Computed values

When Ti2CuPd5 [I4/mmm, #139] (-3.6% biaxial strain in the (001) plane) is calculated with PBEsol+DMFT, the Sommerfeld parameter γ is 39.368 mJ/(mol K²).
We ran GGA-PBEsol on Sc2Se3 [C2/c] and found that its frequency of the lowest Γ-point optical mode (negative values denote imaginary frequencies) is 60.68 cm^-1, its direction-averaged CLTE at 300 K is 11.89 ×10⁻⁶ K⁻¹, its thermodynamic Grüneisen parameter γ_th at 300 K is 1.145, its C_p(300 K) is 119.30 J/(mol K) and its S_298.15 is 171.65 J/(mol K).